DFT results

r2SCAN predicts that GdLiO₂ [Cmc2₁] has a largest site-resolved magnetic moment of 6.87 μ_B, a magnetisation μ0M of 0.00 T and an E(lowest non-FM order) − E(FM) of -3 meV per magnetic atom.

r2SCAN gives Ag₂Cs₂F₅ [P4/mmm] a D_calc of 5.39 g/cm3, a formation energy ΔEcp relative to the most competing phases of 13 meV atom⁻¹, an E_coh of 3.34 eV per atom and a D(EF) of 0.23 per eV per atom.

PET-OMAD-S (machine-learned potential) predicts that ordered Cs₀.₂₅Li₀.₇₅F [Pm3̄m] has a Debye temperature derived from elastic moduli of 337.2 K.

Experimentally, H4MnO2Cl2 (C2/m) has a formation enthalpy of -261 kcal/mol (298 K). LDA gives H₄MnO₂Cl₂ [C2/m] (remark: not the ground state; doubtful: it includes the strain energy of another functional's geometry) a ΔEf of -1.3 eV per atom.

r2SCAN predicts that Zr₃Sc₇Si₆ [Amm2] has a ΔEf of -0.8 eV per atom.

r2SCAN predicts that Hf(AsO4)Cl [P4/nmm] has a r2SCAN-calculated ε_inf of 3.28.

HSE06 gives NaSr2LaTe4 [Cmmm] a theoretical band gap Eg of 1.4 eV.

r2SCAN predicts that Pb4SbF11 [I4] has a D_calc of 7.10 g/cm3, a formation energy ΔEcp relative to the most competing phases of 19 meV atom⁻¹ and an E_coh of 4.00 eV per atom.

PBEsol+DMFT at 600 K gives V₂NbO₆ [P3̄1m] (double counting: following, kelvin: 600) a proportion of states on the magnetic ions at the poorer edge of the DMFT band gap, defined as 0 if the gap is absent or set by a broad band of 0.0 %.

r2SCANh gives InNaF₄ [I4₁/amd] a theoretical smallest direct band-gap energy Eg,dir of 5.67 eV and a D_calc of 4.99 g/cm3.

Measurements on GeSe (Pnma) find a formation enthalpy of -50.3 kJ/mol, or -0.26066 eV/atom (298.15 K). rev-vdW-DF2 predicts that orthorhombic GeSe has a ΔEf of -0.2 eV per atom.

r2SCAN+rVV10 predicts that In₂CaTe₃ [Immm] has a lowest of the three principal plasma energies of 2.98 eV, a fraction of incident solar radiation absorbed by a flat surface of 58 %, a −ε1/ε2 at 1064 nm of 0.68, a reflectivity at 1064 nm of 43 %, a light transmittance τv of a layer of thickness 10 nm under daylight illumination of 37 % and a ΔR between polarizations at 1064 nm of 83 points.

HSE06 predicts that RbSbSe2 [P21/c] has a theoretical band gap Eg of 1.9 eV.

r2SCAN gives D023 Al₃Hf a ρ(300 K) for 8 nm × 8 nm wire from r2SCAN of 26.5 μΩ·cm.

Experimentally, BaGeOS2 (P212121) has a density of 3.848 g/cm³ (orthorhombic, calculated from X-ray cell). r2SCAN+rVV10 predicts that BaGeOS2 [P212121] has a D_calc of 3.95 g/cm3, a formation energy ΔEcp relative to the most competing phases of -1 meV atom⁻¹ and an E_coh of 4.85 eV per atom.

When CrO2 (P42/mnm) is measured, the saturation magnetisation is 0.647 T (rutile, 293 K). r2SCAN+U predicts that rutile-type CrO₂ has a largest site-resolved magnetic moment of 1.91 μ_B, a magnetisation μ0M of 0.82 T, an abs((N_↑ − N_↓)/(N_↑ + N_↓)) at EF of 100 % and an E(lowest non-FM order) − E(FM) of 167 meV per magnetic atom.